formula	space group	functional	remark	result
Rb₂SiGeH₆	Pm, no. 6	N12	-	volume of the unit cell 186.5 Å³; number of formula units Z 1; volume per atom 18.65 Å³
pyrochlore lutetium dititanate	-	DFT-PBE	-	cell volume V 1024 Å³; number of atoms in the cell 88
Al₂LuLaO₆	P2₁/c, no. 14	DFT-r2SCAN	-	unit cell volume (20 atoms) 257.8 Å³
Ga₂ZnSiAsP₃	Cm, no. 8	HISS	-	volume of the conventional unit cell (16 atoms) 319.7 Å³
Hg₃CdBr₈	P4̄2m, no. 111	PET-OMat-S+D3(BJ) (machine-learned potential)	-	volume of the unit cell 398.3 Å³; number of formula units Z 1
PbHg2MgTe4	I-4	DFT-PBEsol	-	conventional cell volume 592.5 Å³; number of formula units Z 2
LiMoTiZr	F4̄3m, no. 216	DFT (LDA)	-	conventional cell volume (Z = 4) 255.9 Å³
GaInSc₂	Fm3̄m, no. 225	DFT-r2SCAN	-	unit cell volume 329.0 Å³; number of formula units Z 4; volume per atom 20.56 Å³
AlAgOSe	R3m, no. 160	PBE+D3(BJ)	-	volume of the conventional unit cell (hexagonal axes, Z = 3) 201.4 Å³
ZrSr₄N₄	P1̄, no. 2	DFT-r2SCAN	-	cell volume (Z = 2) 355.5 Å³
TlAgI₂	I4/mcm, no. 140	DFT-r2SCAN	-	cell volume V 550.5 Å³; number of atoms in the cell 16
PtRhW₆	P4/mmm, no. 123	BLYP	-	cell volume 130.7 Å³; number of formula units Z 1; volume per atom 16.34 Å³
FeLaSi₃	I4mm, no. 107	WC	-	unit cell volume 167.4 Å³; number of formula units Z 2; volume per atom 16.74 Å³
NbTaCr	Imma	DFT-r2SCAN	-	unit-cell volume (12 atoms) 196.3 Å³; volume per atom 16.36 Å³
TlRhS2	R3m	DFT-HSE06	-	cell volume (hexagonal axes, Z = 3) 244.1 Å³
Cd₆Te₅Se	I222, no. 23	DFT-PBEsol	-	cell volume V (24 atoms) 705.1 Å³
rock-salt germanium(II) selenide	Fm3̄m, no. 225	PW91	-	cell volume (8 atoms) 181.7 Å³; volume per atom 22.71 Å³
Al₂In₂N₃Sb	Pmm2, no. 25	PET-OMAD-S (machine-learned potential)	-	volume of the conventional unit cell 140.8 Å³; number of formula units Z 1
Ni₄GeB	C2/c, no. 15	DFT-r2SCAN	-	unit cell volume 246.7 Å³; number of formula units Z 4
Al₆B	Cmcm, no. 63	DFT-r2SCAN	-	volume of the unit cell 409.9 Å³; number of formula units Z 4
Ni₄Si	P4/nmm, no. 129	DFT-PBEsol	-	cell volume V (Z = 2) 113.6 Å³
PbSnSSe	P2/m	SOGGA	-	volume of the unit cell (8 atoms) 204.6 Å³; volume per atom 25.58 Å³
alpha-Bi2Pd	C2/m	DFT-PBE	-	volume of the unit cell 314.2 Å³; number of formula units Z 4
L12 Au₃Ag	Pm3̄m, no. 221	EAM (force field)	-	volume of the unit cell (Z = 1) 67.21 Å³
AgCuMo₆	Pm3̄, no. 200	DFT-r2SCAN	-	unit cell volume 121.8 Å³; number of formula units Z 1
CsHO	Pnma, no. 62	DFT-PBEsol	-	unit-cell volume (12 atoms) 209.9 Å³; volume per atom 17.49 Å³
Cs₂SiCl₅F	I4mm, no. 107	DFT-PBEsol	-	cell volume V (Z = 2) 508.3 Å³
IrSeBr	R3̄, no. 148	r²SCAN+rVV10	-	cell volume V (hexagonal axes) 1177 Å³; number of atoms in the cell 54
FeMn	P4/mmm, no. 123	DFT-PBEsol	doubtful	unit cell volume 20.16 Å³; number of atoms in the cell 2
YScC	P2/m	MS-B86bl	-	unit cell volume 124.7 Å³; number of formula units Z 2; volume per atom 20.78 Å³
NbNO₂F₆	C2/m, no. 12	r²SCAN+D3(BJ)	doubtful	volume of the conventional unit cell (20 atoms) 264.0 Å³
hcp cobalt metal	P6₃/mmc, no. 194	DFT-PBEsol	-	unit cell volume 20.75 Å³; number of atoms in the cell 2